Calculated properties

At the r²SCAN level, EuYNi2Ge4 (Amm2, #38) shows a distance between the nearest nickel and germanium atoms of 2.28 Å, a distance between the nearest yttrium and germanium atoms of 3.11 Å and a distance between the nearest europium and germanium atoms of 3.14 Å.
At the r²SCAN+rVV10 level, Fr2Zn3I8 (Cm, #8) shows a number of electrons in occupied 3d states per Zn atom of 10, a normalized first moment of the occupied Zn 3d projected density of states about the VBM of -6.25 eV, a number of electrons in occupied 5p states per I atom of 5.6 and a normalized first moment of the occupied I 5p projected density of states about the VBM of -1.47 eV.
At the r²SCAN+U and HSE06 level, FeGa2F9 (P-3m1, #164) shows a highest polar LO phonon frequency of 701 cm⁻¹.
At the r²SCAN level, a (20-1)-oriented surface of FeNi (C2/m, #12) (Ni termination above Fe) shows a local magnetic moment of the topmost Ni atoms of 0.90 μ_B and a local magnetic moment of the topmost Fe atoms of 3.09 μ_B.